ordered In₀.₇₅Ga₀.₂₅Se₀.₅S₀.₅ [Cm, No. 8], under 6 GPa pressure / PET-OMAD-S+D3(BJ) (machine-learned potential) / lowest optical phonon at the zone centre (negative if imaginary) 47.68 cm⁻¹
Al2 Mo1 Ti3 [P3̄m1, No. 164] / DFT-r2SCAN / lowest optical phonon at the zone centre (negative if imaginary) 145.6 cm⁻¹
CdI2-type hafnium diselenide, -0.8% strain applied along the [112̄0] axis / r²SCAN+D3(BJ) / lowest optical phonon at the zone centre (negative if imaginary) 105.5 cm⁻¹
Al1 Br5 H2 [P1, No. 1] / r²SCAN+D3(BJ) / lowest optical phonon at the zone centre (negative if imaginary) 31.37 cm⁻¹
BeSe (beryllium selenide) [P4/nmm, No. 129], +0.5% strain applied along the [100] axis / PET-OMAD-S+D3(BJ) (machine-learned potential) / lowest optical phonon at the zone centre (negative if imaginary) 135.2 cm⁻¹
Cu2 Ni1 W1 [P4/mmm, No. 123], keeping the WRu₂Ni lattice / DFT-HSE06 / lowest optical phonon at the zone centre (negative if imaginary) 135.0 cm⁻¹
Ga5N3As2 [R3m], +2% biaxial strain in the (10-10) plane / DFT-PBEsol / lowest optical phonon at the zone centre (negative if imaginary) 45.18 cm⁻¹
Al1 Ir3 Pb2 [P4/mmm, No. 123], keeping the Ir₃Ga₂Al lattice / DFT-r2SCAN / lowest optical phonon at the zone centre (negative if imaginary) 89.60 cm⁻¹
A15 V₃Ir, uniaxially strained by +3% along [001], zero transverse strain / DFT-PBEsol / lowest optical phonon at the zone centre (negative if imaginary) 128.2 cm⁻¹
rock-salt InSe [Fm-3m], +1.5% biaxial strain in the (001) plane / DFT-r2SCAN / lowest optical phonon at the zone centre (negative if imaginary) 69.09 cm⁻¹
CsCl-type potassium hydride, +2.4% biaxial (001) strain at constant perpendicular cell length / DFT-HSE06 / lowest optical phonon at the zone centre (negative if imaginary) 338.7 cm⁻¹
Rb2LiCoCl6 [P-3m1] / DFT-PBEsol / lowest optical phonon at the zone centre (negative if imaginary) 52.61 cm⁻¹
Nb1 Ta2 W3 [P3̄m1, No. 164] / DFT-PBEsol / lowest optical phonon at the zone centre (negative if imaginary) 137.6 cm⁻¹ / resistivity from phonons at 300 K (in the basal plane) 6.441 μΩ cm / resistivity from phonons at 300 K (along c) 6.844 μΩ cm / electron-phonon coupling constant λ 0.407 / electrons' mean free path at 300 K 12.04 nm
half-Heusler HfRhAs [F-43m] / DFT (LDA) / lowest optical phonon at the zone centre (negative if imaginary) 181.7 cm⁻¹
Cu2 Mn1 Se4 Si1 [I4̄2m, No. 121] / DFT-HSE06 / lowest optical phonon at the zone centre (negative if imaginary) 57.27 cm⁻¹
B19 MoRh [Pmma, No. 51], -1.2% strain applied along the [010] axis / HISS / lowest optical phonon at the zone centre (negative if imaginary) -110.2 cm⁻¹
Bi1 Cl6 K1 Mg1 [P312, No. 149] / DFT-r2SCAN / lowest optical phonon at the zone centre (negative if imaginary) 33.60 cm⁻¹ / mean electronic relative permittivity 2.887 / long-wavelength refractive index (mean over directions) 1.699 / birefringence (extraordinary less ordinary index) -0.135
LaSc2NO2 [P-3m1] / DFT-r2SCAN / lowest optical phonon at the zone centre (negative if imaginary) 125.1 cm⁻¹
In2GaAl2Sb5 [I-4m2] / DFT-PBEsol / lowest optical phonon at the zone centre (negative if imaginary) 35.78 cm⁻¹ / mean lattice thermal conductivity at 300 K 10.49 W/(m K) / lattice thermal conductivity across the c axis at 300 K 12.27 W/(m K) / mean lattice thermal conductivity at 300 K with a single isotope of each element 10.56 W/(m K)
fluorite-type PtSn₂ / optB88-vdW / lowest optical phonon at the zone centre (negative if imaginary) 113.0 cm⁻¹
SrIn2H2 [P-3m1] / DFT-PBEsol / lowest optical phonon at the zone centre (negative if imaginary) 82.63 cm⁻¹
Ag4 As2 Ca1 [R3̄m, No. 166], keeping the Ag₄CaSb₂ lattice / DFT-r2SCAN / lowest optical phonon at the zone centre (negative if imaginary) -33.18 cm⁻¹
Pd1 Pt1 S4 [P2₁/c, No. 14], keeping the PtPdSe₄ lattice / r²SCAN+rVV10 / lowest optical phonon at the zone centre (negative if imaginary) 11.40 cm⁻¹
Nb3 Ta2 Ti1 [P4/mmm, No. 123], uniaxially strained by +3% along [110], zero transverse strain / CHGNet 0.3.0 (machine-learned potential) / lowest optical phonon at the zone centre (negative if imaginary) 30.62 cm⁻¹